DFT results

We ran r2SCAN on La₄AgIn [P2₁/m] (remark: metallic, and in good metals electrons carry most of the heat) and found that its ratio of bulk modulus to shear modulus is 2.68, its longitudinal acoustic velocity is 2.99 km/s, its vt is 1.49 km/s, its mean sound velocity vm is 1.67 km/s, its characteristic Debye temperature Θ is 157 K and its minimum lattice thermal conductivity is 0.33 W/(m K).